DFT results

Q: What does DFT (PBEsol) give for Co2Ti3O8 (space group C2/m)?
A: The cell volume (Z = 2) is 269.4 Å³ and the volume per atom is 10.36 Å³.

Task: estimate the DFT (PBEsol) result for Y3PS2 (space group Immm).
Answer: cell volume (12 atoms) 251.1 Å³ and volume per atom 20.93 Å³

Q: What does PBE+U give for BaV2O4 (space group Pca21)?
A: The cell volume V (Z = 4) is 386.4 Å³.

Task: estimate the DFT (r2SCAN) result for RuBiAs (space group P21/c).
Answer: conventional cell volume 254.8 Å³ and number of atoms in the cell 12

Task: estimate the r2SCANh result for NaBiO3 (space group R3c).
Answer: unit cell volume (hexagonal axes) 388.2 Å³ and number of formula units Z 6

Q: What does DFT (PBE) give for Ti4Ni3PtSi4 (space group P-43m)?
A: The conventional cell volume is 181.6 Å³, the number of atoms in the cell is 12 and the volume per atom is 15.14 Å³.

Task: estimate the DFT (PBEsol) result for RhAgTe4 (space group P2/m).
Answer: cell volume V (Z = 1) 151.2 Å³ and volume per atom 25.20 Å³

Task: estimate the DFT (LDA) result for Ga3AlN3P (space group P3m1).
Answer: cell volume V 103.7 Å³, number of formula units Z 1 and volume per atom 12.97 Å³

Q: What does DFT (r2SCAN) give for Ba3Ca2 (space group Cmcm)?
A: The conventional cell volume (20 atoms) is 1127 Å³.

Q: What does r2SCAN+D3(BJ) give for C3H7AsO2 (space group P-1)?
A: The unit cell volume is 275.3 Å³ and the number of formula units Z is 2.

Q: What does DFT (LDA) give for body-centered tetragonal ZnO?
A: The unit-cell volume is 94.36 Å³, the number of atoms in the cell is 8 and the volume per atom is 11.79 Å³.

Q: What does DFT (r2SCAN) give for AlB2-type NbB2 (space group P6/mmm)?
A: The conventional cell volume is 27.72 Å³, the number of atoms in the cell is 3 and the volume per atom is 9.240 Å³.

Q: What does optB88-vdW give for SnGeHfO6 (space group P312)?
A: The volume of the unit cell is 103.4 Å³, the number of atoms in the cell is 9 and the volume per atom is 11.49 Å³.

Q: What does DFT (r2SCAN) give for MoCo3 (space group Pmmn) (remark: doubtful)?
A: The conventional cell volume is 91.10 Å³, the number of atoms in the cell is 8 and the volume per atom is 11.39 Å³.

Q: What does r2SCAN+U give for Cu2P3O9 (space group C2/m)?
A: The conventional cell volume (Z = 4) is 677.0 Å³.

Q: What does TPSS give for L21 ScPt2In?
A: The volume of the unit cell (Z = 4) is 281.5 Å³.

Task: estimate the hybrid DFT (HSE06) result for Cs4Ag2VPS8 (space group P1).
Answer: conventional cell volume 526.6 Å³, number of atoms in the cell 16 and volume per atom 32.91 Å³

Q: What does DFT (r2SCAN) give for Rh4Ni5 (space group I4/mmm)?
A: The volume of the unit cell (18 atoms) is 220.5 Å³.

Task: estimate the LAK result for LaIrZn (space group P-6m2).
Answer: cell volume 69.33 Å³, number of atoms in the cell 3 and volume per atom 23.11 Å³

Task: estimate the DFT (PBEsol) result for Be2CdHgSe4 (space group I-4).
Answer: cell volume V 349.5 Å³ and number of formula units Z 2

Task: estimate the SevenNet-l3i5 (machine-learned potential) result for Sr (space group Im-3m).
Answer: unit cell volume (2 atoms) 103.2 Å³

Q: What does DFT (PBEsol) give for Ti4Fe2Ir4Pd2Zn3Ga (space group Fmm2)?
A: The unit cell volume is 867.0 Å³ and the number of formula units Z is 4.

Q: What does DFT (PBEsol) give for TaAsTe (space group Immm)?
A: The unit cell volume is 245.7 Å³, the number of atoms in the cell is 12 and the volume per atom is 20.47 Å³.

Q: What does MACE-MPA-0 (machine-learned potential) give for ZnP2O6 (space group C2/c)?
A: The volume of the conventional unit cell (36 atoms) is 434.8 Å³.

Task: estimate the DFT (PBE) result for ZrGeSi2O8 (space group P2/m).
Answer: cell volume V 116.1 Å³, number of formula units Z 1 and volume per atom 9.678 Å³

Q: What does DFT (r2SCAN) give for BaCd2Cl6 (space group P-31m)?
A: The unit-cell volume (Z = 1) is 267.6 Å³.

Task: estimate the PET-MAD-S 1.6 (machine-learned potential) result for YScN2 (space group R-3m).
Answer: volume of the conventional unit cell (hexagonal axes) 155.9 Å³ and number of formula units Z 3

Task: estimate the DFT (PBEsol) result for BaLaCuO4 (space group I4mm).
Answer: conventional cell volume (Z = 2) 191.5 Å³

Task: estimate the DFT (r2SCAN) result for Sr2Ag2Zn (space group C2/m).
Answer: unit cell volume 270.6 Å³ and number of formula units Z 2

Task: estimate the DFT (LDA) result for V2IrCu (space group P4/mmm).
Answer: unit-cell volume 50.87 Å³ and number of formula units Z 1

Q: What does r2SCAN+rVV10 give for Co4BC (space group Fdd2)?
A: The cell volume (48 atoms) is 430.7 Å³.

Q: What does SevenNet-0 (machine-learned potential) give for YIn2ScO6 (space group P1)?
A: The unit cell volume (Z = 2) is 274.9 Å³.